CuSr2F8 (space group C2/m) by HSE06 hybrid DFT → calculated energy gap for one spin direction 2.94 eV
Sb3SBr7 (space group Cm) by r2SCAN+rVV10 shifted to the HSE06 gap → refractive index in the long-wavelength limit 2.43, optical dielectric constant 5.90, RI at 589 nm 2.64, optical anisotropy Δn in the long-wavelength limit 0.193, Δn at 589 nm 0.252, lowest photon energy with direct absorption coefficient α_dir ≥ 1 μm⁻¹ 2.84 eV
Sn2Mg2Ba (space group P4/nmm) by r2SCAN meta-GGA → single-crystal elastic constant C11 75.7 GPa, single-crystal elastic constant C12 19.8 GPa, single-crystal elastic constant C13 25.3 GPa, single-crystal elastic constant C33 75.7 GPa, single-crystal elastic constant C44 31.2 GPa, single-crystal elastic constant C66 21.9 GPa
Mo4Nd2TlLiO16 (space group C2/c), V_Li, growth conditions giving the lowest defect formation energy by r2SCAN with HSE06 band edges (remark: further charges may be stable) → defect formation energy at the valence band maximum (q = 0) 1.35 eV, defect formation energy at the valence band maximum (q = -1) 2.33 eV
Ga3Al2N3Sb2 (space group Cm) by DFT (PBEsol) → DOS near E_F (about ±0.2 eV) 0.103 states/eV per atom
P42/mnm TiO2(100) on Fddd RuAl2(111) by r2SCAN+rVV10 with HSE06 band edges → valence band offset of TiO2 with respect to RuAl2 -3.55 eV, conduction band offset of TiO2 with respect to RuAl2 -0.77 eV
VSbSe (space group C2/m) by r2SCAN+rVV10 → E_exfol 23.4 meV/Å^2, E_exf 91 meV atom⁻¹, E_exf (lower-energy stacking) 24.3 meV/Å^2, Fermi-level DOS of the isolated layer 0.39 per eV per atom, Φ_monolayer 4.64 eV
NbFe3Ba3Si2O14 (space group P321) by r2SCAN+U → square root of the c-axis mean-square displacement (MSD) of Si at 298 K 0.075 angstrom, rms displacement of Si perpendicular to c at 298 K 0.078 angstrom, square root of the c-axis mean-square displacement (MSD) of O at 298 K 0.102 angstrom, rms displacement of O perpendicular to c at 298 K 0.109 angstrom
Cu9MnNb2 (space group P4/mmm), constrained to the Nb2MnPt9 lattice by DFT (PBEsol) → DOS near E_F (about ±0.4 eV) 1.214 states/eV per atom, spin polarisation near the Fermi level -13.92 %, max. atomic spin moment m_s 4.151 Bohr magnetons
OsMgF6 (space group R-3) by r2SCAN meta-GGA → convex hull distance ΔE_hull 0.0 meV atom⁻¹, energy of cohesion 4.49 eV/atom, ρ 5.35 g/cm³, formation energy E_f calculated with spin–orbit coupling (SOC) -2.616 eV/atom
Sn2O(CN2) (tin(II) oxide carbodiimide) (space group Pccn), V_O by HSE06 hybrid DFT (remark: further charges may be stable) → trap level E_t − E_v (+2/+1) 0.48 eV, trap depth E_c − E_t (+2/+1) 1.51 eV, trap level E_t − E_v (+1/0) 0.61 eV, donor ionization energy (+1/0) 1.39 eV
AgSrP (space group P6_3/mmc), S_P by HSE06 hybrid DFT → trap level E_t − E_v (+1/0) 0.89 eV, donor ionization energy (+1/0) 0.00 eV
AgNTe2 (space group Cmmm), (101) surface, ending in N over 2 Te by r2SCAN+rVV10 → electron work function 4.83 eV
α-PbO2-type stannic oxide, Co_Sn by r2SCAN with HSE06 band edges (remark: further charges may be stable) → emission bandwidth at room temperature for electron capture by a center of charge +1 0.48 eV
AuCsI2Cl2 (space group P2_1/c) by r2SCAN+rVV10 → Cs-site V_zz -5.55 ×10²¹ V/m², cesium electric field gradient (EFG) asymmetry parameter 0.64, Cs quadrupolar coupling constant C_Q (absolute value) 0.461 MHz, max. NQR freq. (Cs) 0.094 MHz, I-site V_zz 86.1 ×10²¹ V/m², iodine electric field gradient (EFG) asymmetry parameter 0.13
V3LaO9 (space group P2_1/m), 600 K by r2SCAN meta-GGA → median speed of heat-carrying phonons along the highest-κ direction 2.0 km s⁻¹, median lifetime of the phonons responsible for heat conduction along the easiest heat-flow direction 0.61 ps